Calculations on VIrCuGa (F-43m) with PBEsol yield a unit cell volume of 210.7 Å³ and a number of atoms in the cell of 16.
Calculations on NaScRuH6 (F-43m) with TM yield a unit cell volume (36 atoms) of 299.2 Å³ and a volume per atom of 8.310 Å³.
With N12, we obtain for GaAl4N5 (Imm2) a unit cell volume of 206.4 Å³ and a number of atoms in the cell of 20.
Calculations on Fe14CoIr (Cmmm) with r²SCAN yield a unit cell volume (Z = 2) of 382.1 Å³.
Calculations on ZrHf3S8 (P-3m1, #164) with HSE06+D3(BJ) yield a unit cell volume of 255.2 Å³ and a number of formula units Z of 1.
Calculations on C2I4S2 (P21/c, #14) with r2SCAN+D3(BJ) yield a unit cell volume of 496.2 Å³ and a number of formula units Z of 2.
With r²SCAN, we obtain for Zn2La2BN3 (C2/m, #12) a unit cell volume (160 atoms) of 2594 Å³.
Calculations on TaNb3Co4 (I4mm) with HISS yield a unit cell volume of 224.9 Å³, a number of atoms in the cell of 16 and a volume per atom of 14.06 Å³.
With PW91, we obtain for PtCo (Pm-3m, #221) a unit cell volume of 27.50 Å³, a number of formula units Z of 1 and a volume per atom of 13.75 Å³.
Calculations on ZrNiSrS3 (Cmcm, #63) with r²SCAN yield a unit cell volume of 465.8 Å³, a number of atoms in the cell of 24 and a volume per atom of 19.41 Å³.
With HSE12, we obtain for InGa2SbAs2 (Imm2) a unit cell volume (Z = 2) of 317.7 Å³.
Calculations on Ag2SbTe (P-6m2, #187) with MACE-MPA-0 (machine-learned potential) yield a unit cell volume (Z = 1) of 100.4 Å³.
With rVV10, we obtain for C16H10HgN4S4 (C2, #5) (remark: doubtful: the cell isn't fully relaxed) a unit cell volume (70 atoms) of 858.5 Å³.
Calculations on AuPdF4 (C2/c, #15) with r²SCAN yield a unit cell volume (24 atoms) of 384.5 Å³.
Calculations on C10H6Cl6N2O2 (P-1, #2) with rVV10 yield a unit cell volume of 346.9 Å³ and a number of formula units Z of 1.
With HSE06, we obtain for SnPt2Sc (P4/mmm, #123) a unit cell volume of 71.02 Å³ and a number of atoms in the cell of 4.
With r2SCAN+U, we obtain for ZnSnF6 (R-3) a unit cell volume (hexagonal axes, Z = 3) of 318.7 Å³ and a volume per atom of 13.28 Å³.
With GFN1-xTB (tight binding), we obtain for cubic boron phosphide a unit cell volume (8 atoms) of 95.75 Å³.
Calculations on Ni4CaSrF12 (C2/m, #12) with PBEsol yield a unit cell volume of 472.8 Å³ and a number of formula units Z of 2.
Calculations on InAsTe3 (P21/m) with HSE06 yield a unit cell volume (10 atoms) of 311.3 Å³.
With r²SCAN, we obtain for hexagonal close-packed titanium a unit cell volume of 34.61 Å³, a number of atoms in the cell of 2 and a volume per atom of 17.31 Å³.
With r2SCAN+rVV10, we obtain for ThSi2-type barium digermanide a unit cell volume (Z = 4) of 332.2 Å³ and a volume per atom of 27.68 Å³.
Calculations on AlCuPt2 (Cmmm, #65) with HSE06 yield a unit cell volume of 110.6 Å³ and a number of formula units Z of 2.
With LDA, we obtain for AgIrY2C (P4/mmm, #123) a unit cell volume (5 atoms) of 92.11 Å³ and a volume per atom of 18.42 Å³.